PET-OMAD-S (machine-learned potential) gives ScPtAs in F-43m a volume of the unit cell of 226.8 Å³ and a number of formula units Z of 4.
r²SCAN+rVV10 gives Bi$_{2}$ScZr in Pnnm a volume of the unit cell of 216.6 Å³, a number of formula units Z of 2 and a volume per atom of 27.08 Å³.
MACE-MPA-0 (machine-learned potential) gives ordered MgZnSi$_{0.5}$Ge$_{0.5}$O$_{4}$ in Cm a volume of the unit cell (28 atoms) of 317.4 Å³.
r²SCAN+U gives Mn$_{5}$O$_{8}$ in R-3 a volume of the unit cell (hexagonal axes) of 1247 Å³ and a number of atoms in the cell of 117.